Computed values

With DFT (PBEsol), we obtain for CdPd2Lu2 [P4/mbm, no. 127] a unit cell volume (10 atoms) of 203.4 Å³.